{"formula": "amorphous Si38B34Al28 oxide", "xc": "r²SCAN with HSE06's shift", "remark": "a learned potential made the glass", "calculated Tauc gap energy ET [eV]": 6.945, "refractive index at a wavelength of 633 nm": 1.484}
{"formula": "amorphous Hf49Si39Zr12 oxide", "xc": "r²SCAN with HSE06's shift", "remark": "a learned potential made the glass", "calculated Tauc gap energy ET [eV]": 5.712, "refractive index at a wavelength of 633 nm": 1.835}
{"formula": "Si₀.₉Al₀.₁O₀.₄₈N₀.₉₈ glass", "xc": "r²SCAN with HSE06's shift", "remark": "a learned potential made the glass", "calculated Tauc gap energy ET [eV]": 4.877, "refractive index at a wavelength of 633 nm": 1.889}
{"formula": "(HfO₂)₀.₅₄₃(SiO₂)₀.₃₉₄(Al₂O₃)₀.₀₆₄ glass", "xc": "r²SCAN with HSE06's shift", "remark": "a learned potential made the glass", "calculated Tauc gap energy ET [eV]": 5.979, "refractive index at a wavelength of 633 nm": 1.829}
{"formula": "(HfO₂)₀.₇₃₄(Al₂O₃)₀.₂₆₆ glass", "xc": "r²SCAN with HSE06's shift", "remark": "a learned potential made the glass", "calculated Tauc gap energy ET [eV]": 5.729, "refractive index at a wavelength of 633 nm": 1.969}
{"formula": "(TiO₂)₀.₄₃(TeO₂)₀.₅₇ glass", "xc": "r²SCAN with HSE06's shift", "remark": "a learned potential made the glass", "calculated Tauc gap energy ET [eV]": 3.486, "refractive index at a wavelength of 633 nm": 2.273}
{"formula": "amorphous Hf30Si30Ta24Al16 oxide", "xc": "r²SCAN with HSE06's shift", "remark": "a learned potential made the glass", "calculated Tauc gap energy ET [eV]": 5.29, "refractive index at a wavelength of 633 nm": 1.844}
{"formula": "amorphous Si72Al15Zr13 oxynitride with 54% N", "xc": "r²SCAN with HSE06's shift", "remark": "a learned potential made the glass", "calculated Tauc gap energy ET [eV]": 3.939, "refractive index at a wavelength of 633 nm": 1.937}
{"formula": "Si₀.₈₄B₀.₁₆O₀.₂₃N₁.₁₃ glass", "xc": "r²SCAN with HSE06's shift", "remark": "a learned potential made the glass", "calculated Tauc gap energy ET [eV]": 4.565, "refractive index at a wavelength of 633 nm": 1.939}
{"formula": "amorphous Hf50Ti22Zr18Si10 oxide", "xc": "r²SCAN with HSE06's shift", "remark": "a learned potential made the glass", "calculated Tauc gap energy ET [eV]": 4.415, "refractive index at a wavelength of 633 nm": 2.116}
{"formula": "amorphous Si93B7 oxynitride with 23% N", "xc": "r²SCAN with HSE06's shift", "remark": "a learned potential made the glass", "calculated Tauc gap energy ET [eV]": 5.563, "refractive index at a wavelength of 633 nm": 1.587}
{"formula": "amorphous Si49Al26Ba25 oxide", "xc": "r²SCAN with HSE06's shift", "remark": "a learned potential made the glass", "calculated Tauc gap energy ET [eV]": 6.04, "refractive index at a wavelength of 633 nm": 1.618}
{"formula": "(Bi₂O₃)₀.₄₇₁(BaO)₀.₅₂₉ glass", "xc": "r²SCAN with HSE06's shift", "remark": "a learned potential made the glass", "calculated Tauc gap energy ET [eV]": 2.953, "refractive index at a wavelength of 633 nm": 2.173}
{"formula": "In₉As₂₉Sb₁₀Se₅₂ glass (at.%)", "xc": "r²SCAN with HSE06's shift", "remark": "a learned potential made the glass; this method failed a lab check: Tauc gap, between like materials", "calculated Tauc gap energy ET [eV]": 1.272}
{"formula": "Zr₀.₄₃Hf₀.₃₇Mg₀.₂O₁.₆₂N₀.₁₂ glass", "xc": "r²SCAN with HSE06's shift", "remark": "a learned potential made the glass", "calculated Tauc gap energy ET [eV]": 4.478, "refractive index at a wavelength of 633 nm": 2.126}
{"formula": "(Al₂O₃)₀.₆₈₆(B₂O₃)₀.₂₁₉(CaO)₀.₀₉₅ glass", "xc": "r²SCAN with HSE06's shift", "remark": "a learned potential made the glass", "calculated Tauc gap energy ET [eV]": 5.985, "refractive index at a wavelength of 633 nm": 1.637}
{"formula": "(SnO₂)₀.₈₃₇(Al₂O₃)₀.₁₁(Ga₂O₃)₀.₀₅₂ glass", "xc": "r²SCAN with HSE06's shift", "remark": "a learned potential made the glass", "calculated Tauc gap energy ET [eV]": 2.599, "refractive index at a wavelength of 633 nm": 2.000}
{"formula": "Ge₄₆Sb₁₆Se₃₈ glass (at.%)", "xc": "r²SCAN with HSE06's shift", "remark": "a learned potential made the glass; this method failed a lab check: Tauc gap, between like materials", "calculated Tauc gap energy ET [eV]": 0.673}
{"formula": "Si₀.₈₇Ca₀.₁₃O₀.₅₄N₀.₈₉ glass", "xc": "r²SCAN with HSE06's shift", "remark": "a learned potential made the glass", "calculated Tauc gap energy ET [eV]": 5.144, "refractive index at a wavelength of 633 nm": 1.861}
{"formula": "TiO₂–HfO₂ glass (88 mol% TiO₂, 12 mol% HfO₂)", "xc": "r²SCAN with HSE06's shift", "remark": "a learned potential made the glass", "calculated Tauc gap energy ET [eV]": 4.06, "refractive index at a wavelength of 633 nm": 2.395}
{"formula": "Ge₁₂As₅Se₈₃ glass (at.%)", "xc": "r²SCAN with HSE06's shift", "remark": "a learned potential made the glass; this method failed a lab check: Tauc gap, between like materials", "calculated Tauc gap energy ET [eV]": 1.595}
{"formula": "Ge₄₀Se₂₆S₃₄ glass (at.%)", "xc": "r²SCAN with HSE06's shift", "remark": "a learned potential made the glass; this method failed a lab check: Tauc gap, between like materials", "calculated Tauc gap energy ET [eV]": 1.597}
{"formula": "amorphous Al70Ti25Hf5 oxide", "xc": "r²SCAN with HSE06's shift", "remark": "a learned potential made the glass", "calculated Tauc gap energy ET [eV]": 4.40, "refractive index at a wavelength of 633 nm": 1.885}
{"formula": "amorphous As9S85Se6", "xc": "r²SCAN with HSE06's shift", "remark": "a learned potential made the glass; this method failed a lab check: Tauc gap, between like materials", "calculated Tauc gap energy ET [eV]": 2.211}